ordered CdS0.75Te0.25 (space group P-4m2) | r2SCAN (remark: doubtful) | κL along the c axis at 300 K 3.428 W/(m·K)
KLiMgSe2 (space group I-4m2) | r2SCAN | κL along the c axis at 300 K 0.697 W/(m·K)